Simulation summary

crystal; space group; system; method; result
Pd5AuAs; P4/mmm; -; DFT-r2SCAN; formation energy from the elements -0.25 eV per atom
Al2Ti3O5; P-1; -; r2SCAN+U; "max. atomic moment 0.91 μB; spontaneous magnetization 0.00 T"
LaRh2Si2O; #139; -; DFT-r2SCAN; volume 16.0 Å³/atom
WMoC2; Imm2; Si substituting for C (next to 4 Mo and 2 W), 1 in 16; DFT-r2SCAN; "lattice parameter a 2.936 Å; lattice parameter b 11.44 Å; c lattice constant 5.087 Å; doped-site bond distance d_avg, averaged over the 6 nearest neighbours 2.320 Å; volume change per atom 2.880 %"
TiRuBi2O8; #38; -; DFT-HSE06; theoretical energy gap 0.00 eV
Ba2ZrOSe3; #71; -; r2SCAN+rVV10; "number of electrons in occupied 4p states per Se atom 5.1; occupied Se 4p band centre relative to the VBM -1.70 eV"
La4Ni3FeO12; P-1; -; r2SCAN+U; Fe local moment 3.65 μB
RhPd4Pt5; #123; -; DFT-r2SCAN; "number of electrons in occupied 4d states per Rh atom 8.1; centroid of the occupied Rh 4d PDOS (EF = 0) -2.90 eV; number of electrons in occupied 4d states per Pd atom 9.2; centroid of the occupied Pd 4d PDOS (EF = 0) -2.80 eV; number of electrons in occupied 5d states per Pt atom 8.9; centroid of the occupied Pt 5d PDOS (EF = 0) -3.25 eV"
ScPdSi; #189; -; DFT-HSE06; average DOS within approximately ±0.2 eV of the Fermi level 0.433 states/eV per atom
C14H20N2NiO8S2; #2; -; DFT-HSE06; theoretical direct band gap 3.99 eV
LaTiSi; #129; -; DFT-r2SCAN; "calculated density 5.226 g cm⁻³; nearest-neighbor distance averaged over all atoms 2.820 Å; lattice parameter a 4.165 Å; c lattice constant 7.872 Å; avg. NN distance at the Ti site (8 neighbors) 2.802 Å"
Hf2V3Mn; #166; -; DFT-r2SCAN; "Hf local moment 0.09 μB; V local moment 1.00 μB; Mn local moment -2.51 μB"